According to DFT (r2SCAN), VCrC [P4/nmm, #129] has a shear modulus G of 151 GPa and an E of 360 GPa.